DFT results

formula & space group & theory & magnetisation μ₀M with spins free to rotate [T] & energy of the FM state above the lowest magnetic order (collinear or noncollinear) [meV per magnetic atom] \\
\hline
Zn10Fe3P11S36 & P1 & r2SCAN+rVV10 & 0.02 & 193 \\
Ta$_2$Mn$_3$Ir intermetallic & R-3m & DFT (r2SCAN) & 0.00 & 76 \\